{"compound": "ordered AlAs0.125P0.875", "space_group": "P2/m, No. 10", "method": "r²SCAN", "E_form [eV per atom]": -0.69}
{"compound": "Ca2MgAsClI2", "space_group": "Pm", "method": "r²SCAN", "frequency of the lowest Γ-point optical mode (negative values denote imaginary frequencies) [cm-1]": 13.40, "mean high-frequency relative permittivity": 3.808, "directionally averaged long-wavelength refractive index": 1.951}
{"compound": "ordered IrSnSe0.5S0.5", "space_group": "Pc, No. 7", "system": "ε_biax = -1.2% in the (010) plane", "method": "r2SCAN+rVV10+SOC", "effective mass of electrons [mₑ]": 1.77}
{"compound": "Y5Cu2Zn", "space_group": "I4/mcm", "method": "r²SCAN", "4d-projected local density of states at the Fermi level per eV per yttrium atom": 1.41, "3d-projected local density of states at the Fermi level per eV per copper atom": 0.098, "3d-projected local density of states at the Fermi level per eV per zinc atom": 0.017}
{"compound": "Ir4PtAl5 (100)", "space_group": "P4/mmm, No. 123", "system": "top layer 2 Al (out of 5 Al), then Ir4Pt", "method": "r²SCAN", "WF [eV]": 4.24}
{"compound": "Pd9In2Sn", "space_group": "P4/mmm", "method": "r²SCAN", "Pd 4d electron count per atom (filled states)": 9.4, "DOS-weighted average of E − EF over occupied Pd 4d states [eV]": -2.52, "In 5s electron count per atom (filled states)": 1.1, "DOS-weighted average of E − EF over occupied In 5s states [eV]": -5.91, "In 5p electron count per atom (filled states)": 1.9, "DOS-weighted average of E − EF over occupied In 5p states [eV]": -3.60}
{"compound": "CeAgBr6", "space_group": "P-1, No. 2", "method": "r2SCAN+rVV10", "DOS effective mass md* of the conduction band [mₑ]": 7.5, "NC (300 K) [per cm³]": 5.1e+20, "gap to the next-higher conduction band in the same spin channel [eV]": 0.50, "effective mass (holes) [mₑ]": 1.1, "valence-band density-of-states effective mass [mₑ]": 4.8, "hole effective density of states (Nv) at 300 K [per cm³]": 2.6e+20}
{"compound": "Bi2O2Te", "space_group": "I4/mmm, No. 139", "system": "electrons", "method": "HSE06+SOC", "Seebeck coefficient α for a doping density of 1e+18/cm³ at 900 K [μV/K]": -23, "Seebeck coefficient α for a doping density of 1e+19/cm³ at 900 K [μV/K]": -34, "Seebeck coefficient α for a doping density of 1e+20/cm³ at 900 K [μV/K]": -104}
{"compound": "Mn0.375Mg0.625Te", "space_group": "P63mc, No. 186", "system": "random alloy", "method": "r2SCAN+rVV10", "ΔE_mix [meV per atom]": 6.1, "alloy interaction parameter [eV per shared site]": 0.052, "calculated density [g cm⁻³]": 4.17, "V/V_Vegard − 1 [%]": 0.3}
{"compound": "SrHfO3", "space_group": "Imma, No. 74", "system": "holes", "method": "r2SCAN+SOC", "Seebeck coefficient α for a doping density of 1e+18/cm³ at 600 K [μV/K]": 840, "Seebeck coefficient α for a doping density of 1e+19/cm³ at 600 K [μV/K]": 642, "Seebeck coefficient α for a doping density of 1e+20/cm³ at 600 K [μV/K]": 444, "Seebeck coefficient α for a doping density of 1e+21/cm³ at 600 K [μV/K]": 252}
{"compound": "CaLaCu2Ge4", "space_group": "Amm2, No. 38", "method": "r²SCAN", "DOS(EF) [per eV per atom]": 0.30}
{"compound": "W3VCN", "space_group": "Imm2, No. 44", "system": "(010) plane strained biaxially by +3%, remaining dimensions unchanged", "method": "r²SCAN", "average nearest-neighbor distance [Å]": 2.105, "shortest C–neighbor distance in the first coordination shell [Å]": 2.114, "maximum first-shell bond length around carbon [Å]": 2.171}
{"compound": "K3ClF6", "space_group": "P21/c", "method": "HSE", "calculated E_gap [eV]": 4.78}
{"compound": "ZnO2H2(001) [P212121] covered by V2AlC(0001) [P63/mmc]", "method": "r2SCAN+rVV10", "minimum atom–atom distance between film and substrate [Å]": 2.05, "interface dipole potential [eV]": 0.439}
{"compound": "YAsO3", "space_group": "R3m", "system": "at 600 K", "method": "r²SCAN", "κL [W/(m·K)]": 3.7, "lattice thermal conductivity without isotope scattering [W/(m·K)]": 3.7, "polycrystalline lattice thermal conductivity (100 nm grain size) [W/(m·K)]": 2.7, "lattice heat diffusivity [mm²/s]": 1.7, "isochoric heat capacity per unit volume [MJ/(m³ K)]": 2.22, "heat-capacity-weighted mean anharmonic linewidth relative to frequency (%)": 5.1}
{"compound": "SbSiTe3", "space_group": "R-3, No. 148", "system": "Se at the Te position, growth conditions giving the lowest defect formation energy", "method": "r2SCAN+rVV10 with HSE06 band edges", "formation energy in the 0 charge state with the Fermi level at the valence band maximum [eV]": 0.17, "formation energy in the -2 charge state with the Fermi level at the valence band maximum [eV]": 2.27}
{"compound": "Ca2Mg3Pd2", "space_group": "C2/m, No. 12", "method": "GGA-PBEsol", "near-Fermi-level density of states (DOS, window half-width ≈ 0.2 eV) [states/eV per atom]": 0.501, "Hill shear modulus [GPa]": 23.51, "E_VRH [GPa]": 61.10, "Poisson's ratio νH in the Hill approximation": 0.299, "longitudinal wave speed cL in a polycrystal [km/s]": 4.587, "transverse sound velocity vt of the polycrystalline aggregate [km/s]": 2.455}
{"compound": "ordered ZnTe0.25Se0.75", "space_group": "P-43m, No. 215", "system": "Se vacancy, growth conditions giving the lowest defect formation energy", "method": "r2SCAN+rVV10 with HSE06 band edges", "formation energy in the +2 charge state with the Fermi level at the valence band maximum [eV]": 0.01, "formation energy in the +1 charge state with the Fermi level at the valence band maximum [eV]": 1.50, "formation energy in the 0 charge state with the Fermi level at the valence band maximum [eV]": 2.05, "formation energy in the -1 charge state with the Fermi level at the valence band maximum [eV]": 3.93, "formation energy in the -2 charge state with the Fermi level at the valence band maximum [eV]": 5.50}
{"compound": "K4Ce3PuS8", "space_group": "R-3m, No. 166", "method": "r2SCAN+rVV10 shifted to the HSE06 gap", "RI at 589 nm (polarization ⊥ c)": 2.17, "n (E ∥ c, λ = 589 nm)": 2.00}
{"compound": "LaZr3N5", "space_group": "Cmcm, No. 63", "method": "r²SCAN", "calculated density [g cm⁻³]": 6.59, "energy above the lowest-energy combination of other phases [meV per atom]": -22, "cohesive energy (E_coh) [eV per atom]": 6.82}
{"compound": "MnFe2ZnN", "space_group": "P4/mmm", "method": "MACE-MPA-0 (machine-learned potential)", "E_form [eV per atom]": -0.21}
{"compound": "Na2Mn(NH2)4", "space_group": "P21/c, No. 14", "method": "HSE", "calculated smallest direct gap [eV]": 2.94}
{"compound": "ordered Mg0.25Hg0.25Zn0.5Se", "space_group": "I-42m, No. 121", "method": "r2SCAN and r2SCAN+rVV10", "remark": "signs depend on the cell's orientation", "lattice-mediated part of the Pockels coefficient r63 [pm/V]": -2.16, "lattice-mediated part of the Pockels coefficient r41 [pm/V]": -1.64}
{"compound": "ordered LaAg2Ga0.5Al1.5", "space_group": "P-4m2, No. 115", "method": "r²SCAN", "unscreened Drude plasma energy [eV]": 4.74, "lowest principal unscreened plasma frequency [eV]": 3.79, "first (lowest) plasmon energy [eV]": 11.66, "LSPR quality factor −ε′/ε″ (λ = 633 nm)": 0.47, "solar-weighted absorptance of an optically thick sample [%]": 37, "luminous transmittance of a 10 nm thick film [%]": 33}
{"compound": "Cu8Fe4Sc4Sn2O21", "space_group": "P1, No. 1", "method": "r2SCAN+U", "volume per atom [Å3/atom]": 12.1}
{"compound": "Hf2RuRh", "space_group": "Fm-3m, No. 225", "method": "r²SCAN", "E_form [eV per atom]": -0.85}
{"compound": "Y2RuCuC", "space_group": "P4/mmm, No. 123", "method": "r²SCAN", "shear modulus of elasticity [GPa]": 59.3, "E [GPa]": 152, "Poisson's coefficient ν": 0.28, "calculated density [g cm⁻³]": 6.30, "bulk modulus −V(∂P/∂V) [GPa]": 113, "universal anisotropy index A^U": 2.3}
{"compound": "monoclinic ZrO2", "system": "Ga-vacancy pair (Ga_Zr–V_O)", "method": "HSE", "remark": "the host may rearrange around Ga_Zr(+2)", "E_bind (energy cost of separating the pair) for Fermi level at the host's own trapped hole's level [eV]": 0.50}
{"compound": "Co4NiPt3", "space_group": "Immm, No. 71", "method": "r²SCAN", "DOS(EF) [per eV per atom]": 0.77}
{"compound": "CdTcO4Cl", "space_group": "C2/m, No. 12", "method": "r²SCAN", "effective mass of electrons [mₑ]": 4.60}
{"compound": "C14H18Cu2N2O14", "space_group": "P-1, No. 2", "method": "r2SCAN+rVV10", "stiffness coefficient c45 [GPa]": 7.7, "stiffness coefficient c46 [GPa]": 8.7, "stiffness coefficient c56 [GPa]": 19.0}
{"compound": "Pm-3m SmRh(100) on Fm-3m CaO(100)", "method": "r2SCAN+rVV10", "remark": "this method failed a lab check: work of separation", "interface separation energy [J m⁻²]": 2.25}